Computed values

Calculations on Cs3FeO3 (space group P21/c, #14) with DFT-HSE06 yield a theoretical E_gap of 3.5 eV.
With HSE06+D3(BJ), we obtain for MgAcSiBr (space group R-3m, #166) a theoretical E_gap of 1.3 eV.